At the DFT-PBEsol level, Ni3Co2 (Cmmm) shows a mass density of 9.235 g cm⁻³, a mean nearest-neighbour (NN) spacing of 2.317 angstrom, a lattice parameter a of 3.782 angstrom, a length of lattice vector b of 11.62 angstrom, a lattice parameter c of 2.405 angstrom and a d_avg (Ni site to first-shell neighbours) of 2.502 angstrom. Experiment gives Co0.4Ni0.6 (alloy, Fm-3m) a density of 9 g/cm³ (film, electrodeposited). At the r2SCAN+rVV10 level, BaYCuS3 (Cmcm) shows a mass density of 4.69 g cm⁻³, a signed distance to the hull of all other phases (positive above) of -61 meV per atom and a crystal binding energy relative to isolated atoms of 5.32 eV atom⁻¹. According to r2SCAN+rVV10, Ba4Hf3O12 (C2/m) has a mass density of 7.48 g cm⁻³, a signed distance to the hull of all other phases (positive above) of 72 meV per atom and a crystal binding energy relative to isolated atoms of 6.54 eV atom⁻¹. At the r2SCAN+U level, Mn2IrO6 (C2/m) shows a mass density of 7.12 g cm⁻³ and a signed distance to the hull of all other phases (positive above) of 40 meV per atom. At the DFT-r2SCAN level, Co4Ni3GdO12 (Im-3) shows a mass density of 7.08 g cm⁻³, a signed distance to the hull of all other phases (positive above) of 41 meV per atom and a crystal binding energy relative to isolated atoms of 5.06 eV atom⁻¹. At the DFT-r2SCAN level, Ta31MnLi32O64 (P-6m2) shows a mass density of 9.46 g cm⁻³, a signed distance to the hull of all other phases (positive above) of 12 meV per atom and a crystal binding energy relative to isolated atoms of 6.34 eV atom⁻¹. According to r2SCAN+rVV10, amorphous Sb2Se3 (remark: a learned potential made the glass) has a ρ of 5.20 g cm⁻³. According to DFT-r2SCAN, Nb5MoC6 (Cmcm) has a mass density of 7.93 g cm⁻³, a signed distance to the hull of all other phases (positive above) of 38 meV per atom, a crystal binding energy relative to isolated atoms of 7.48 eV atom⁻¹ and an electronic DOS g(EF) of 0.22 per eV per atom. According to DFT-r2SCAN, Mg2TaO3 (C2/m) has a mass density of 7.735 g cm⁻³, a mean nearest-neighbour (NN) spacing of 2.065 angstrom, a lattice parameter a of 5.212 angstrom, a length of lattice vector b of 9.546 angstrom, a lattice parameter c of 2.867 angstrom and a conventional unit-cell parameter β of 123.3 °. At the DFT-r2SCAN level, RuMgO4 (P2/c) shows a mass density of 4.89 g cm⁻³, a signed distance to the hull of all other phases (positive above) of 43 meV per atom and a crystal binding energy relative to isolated atoms of 4.83 eV atom⁻¹. At the DFT-r2SCAN level, Mg2SnS4 (Pnma) shows a mass density of 3.22 g cm⁻³, a signed distance to the hull of all other phases (positive above) of 10 meV per atom and a crystal binding energy relative to isolated atoms of 3.78 eV atom⁻¹. Experiment gives it a density of 3.237 g/cm³ (orthorhombic, single crystal, calculated from X-ray cell). According to r2SCAN+rVV10, amorphous Sb22As20S32Se26 (remark: a learned potential made the glass) has a ρ of 4.292 g cm⁻³, a modulus of elasticity of 18.380 GPa, an average atomic coordination of 2.477, an average bond distance of 2.473 angstrom and a formation energy per atom of -0.125 eV atom⁻¹. At the DFT-r2SCAN level, TlSr2Cr2OsO12 (C2/c) shows a mass density of 5.34 g cm⁻³, a signed distance to the hull of all other phases (positive above) of 38 meV per atom and a crystal binding energy relative to isolated atoms of 5.06 eV atom⁻¹. At the DFT-r2SCAN level, InMnGe (I4mm) (remark: doubtful) shows a mass density of 7.085 g cm⁻³. At the DFT-r2SCAN level, Ba2GaAl7 (P-4m2) shows a mass density of 3.76 g cm⁻³. According to DFT-r2SCAN, NbErSi (I4/mmm) has a mass density of 7.92 g cm⁻³, a signed distance to the hull of all other phases (positive above) of 36 meV per atom and an electronic DOS g(EF) of 0.65 per eV per atom. At the DFT-r2SCAN level, LaAu2ZnGa (I-4m2) shows a mass density of 10.56 g cm⁻³, a mean nearest-neighbour (NN) spacing of 2.745 angstrom, a lattice parameter a of 4.351 angstrom, a lattice parameter c of 11.10 angstrom and an average of the 16 shortest interatomic distances from the La site of 3.446 angstrom. According to DFT-r2SCAN, RhFeCaAs2 (I-4m2) has a mass density of 6.42 g cm⁻³. According to DFT-r2SCAN, LuLa3BaSi3O13 (P63) has a mass density of 5.81 g cm⁻³, a signed distance to the hull of all other phases (positive above) of 6 meV per atom and a crystal binding energy relative to isolated atoms of 6.82 eV atom⁻¹. According to r2SCAN+U, Fe3Sr5F19 (Cc) has a mass density of 4.29 g cm⁻³ and a signed distance to the hull of all other phases (positive above) of 10 meV per atom. At the r2SCAN+rVV10 level, ZnMg2As2 (Fdd2) shows a mass density of 4.20 g cm⁻³, a signed distance to the hull of all other phases (positive above) of 63 meV per atom and a crystal binding energy relative to isolated atoms of 2.83 eV atom⁻¹. According to DFT-r2SCAN, Pt3La2Ge4Si (P-4m2) has a mass density of 10.1 g cm⁻³. According to r2SCAN+rVV10, Ga2Te5 (digallium pentatelluride) (I4/m) has a mass density of 5.87 g cm⁻³, a signed distance to the hull of all other phases (positive above) of -15 meV per atom and a crystal binding energy relative to isolated atoms of 2.94 eV atom⁻¹. Experimentally, it has a density of 5.85 g/cm³ (tetragonal). At the r2SCAN+rVV10 level, Te46S25Ge21Se8 glass (remark: a learned potential made the glass) shows a ρ of 4.543 g cm⁻³, a modulus of elasticity of 19.771 GPa, an average atomic coordination of 2.480, an average bond distance of 2.494 angstrom and a formation energy per atom of -0.083 eV atom⁻¹.